[PET-OMat-S (machine-learned potential)] tetragonal Au4Pt2Ca (space group No. 139): unit cell volume (14 atoms) = 266.3 Å³